Simulation summary

Calculations on BaInI3 (P21/c) with an estimate of Ce³⁺'s light (r2SCAN+U ΔSCF and a learned potential's force constants) yield an estimated Stokes shift for trivalent cerium of 0.15 eV and a predicted full width at half maximum of each of the two Ce³⁺ emission sub-bands at 300 K of 149 meV.
With an estimate of Ce³⁺'s light (r2SCAN+U ΔSCF and a learned potential's force constants), we obtain for NaBa3TaO6 (R-3c, #167) an estimated Stokes shift for trivalent cerium of 0.37 eV and a predicted full width at half maximum of each of the two Ce³⁺ emission sub-bands at 300 K of 244 meV.